cubic Ca₆RuO₈ (Fm3̄m) was studied in r2SCAN meta-GGA, where its unit cell volume equals 838.8 Å³ and its number of atoms in the cell equals 60.

Within TPSS, cubic Ga₃BAs₄ (P4̄3m) is found to have a unit cell volume of 165.1 Å³, a number of formula units Z of 1 and a volume per atom of 20.63 Å³.

Within r2SCAN meta-GGA, rhombohedral Sc₄Al₃N₇ (R3m) is found to have a unit cell volume (hexagonal axes, Z = 3) of 423.5 Å³ and a volume per atom of 10.08 Å³.

Within EAM (force field), tetragonal FePtPd₂Ni₄ (P4mm) is found to have a unit cell volume (Z = 1) of 98.71 Å³ and a volume per atom of 12.34 Å³.

Within r2SCAN+U, rhombohedral CdNi₂TeO₆ (R3) is found to have a unit cell volume (hexagonal axes, Z = 3) of 339.3 Å³ and a volume per atom of 11.31 Å³.

tetragonal TiVMnCo (P4mm) was studied in PET-OMat-S (machine-learned potential), where its cell volume equals 49.96 Å³ and its number of formula units Z equals 1.

Within DFT-LDA, hexagonal LaH₃O₃ (P6₃/m) is found to have a unit cell volume (Z = 2) of 134.0 Å³.

Within N12, orthorhombic V₅In (Cmmm) is found to have a volume of the conventional unit cell (Z = 2) of 170.3 Å³ and a volume per atom of 14.19 Å³.

Within vdW-DF3-opt1, triclinic BaB₂SiS₆ (P1) is found to have a unit cell volume of 187.6 Å³, a number of formula units Z of 1 and a volume per atom of 18.76 Å³.

Within EAM (force field), triclinic CoPt₄Cu₅ (P1̄) is found to have a cell volume of 123.9 Å³, a number of atoms in the cell of 10 and a volume per atom of 12.39 Å³.

cubic Mn₂Pt₆B (Fm3̄m) was studied in r2SCAN meta-GGA, where its cell volume (Z = 4) equals 524.5 Å³.

Within MACE-MPA-0 (machine-learned potential), tetragonal YCuGa₂Al₄ (P4/mmm) is found to have a cell volume V of 142.6 Å³, a number of formula units Z of 1 and a volume per atom of 17.82 Å³.

Sc3Ru3SiP2 (P-62m) was studied in r2SCAN meta-GGA, where its volume of the unit cell equals 135.6 Å³ and its number of formula units Z equals 1.

BAs (Fmm2) was studied in GFN1-xTB (tight binding), where its cell volume equals 140.7 Å³, its number of atoms in the cell equals 8 and its volume per atom equals 17.59 Å³.

tetragonal Zr₆Ti₄ZnAg (I4/mmm) was studied in r2SCAN+rVV10, where its unit cell volume equals 475.2 Å³ and its number of formula units Z equals 2.

Within r2SCAN+D3(BJ), triclinic C₅H₄N₂O₃S₂ (P1̄) is found to have a unit cell volume of 345.1 Å³, a number of atoms in the cell of 32 and a volume per atom of 10.79 Å³.